Simulation summary

compound  space group  method  magnetic moment [μB per formula unit]
Y-Fe-Ga compound Y₁₁Fe₄Ga₉  Cmmm, no. 65  r2SCAN meta-GGA  0.00
Ni₆In₂O₉ (nickel indium oxide)  R3̄, no. 148  r²SCAN+U  0.00
Cs₂C₇N₁₀  P1, no. 1  r2SCAN meta-GGA  0.00
Tl₂SrV₄O₁₂ (thallium strontium vanadium oxide)  P4/mmm, no. 123  r²SCAN+rVV10  0.00
Ge2ICl7  R3  rev-vdW-DF2  0.00
Ac₂PbTe (actinium lead telluride)  R3̄m, no. 166  r2SCAN meta-GGA  0.00
GeSe₂O₆  Pa3̄, no. 205  r²SCAN+rVV10  0.00
CaHfV2O8  I-4m2  r2SCAN meta-GGA  0.01
Tl₃HCl₄  Pmn2₁, no. 31  r2SCAN meta-GGA  0.00
Zr2CrFe3  Amm2  r2SCAN meta-GGA  5.44
Zn₂PdPt₂O₈ (zinc palladium platinum oxide)  C2/m, no. 12  r2SCAN meta-GGA  0.00
SrCu2As2  I4/mmm  r²SCAN+rVV10  0.00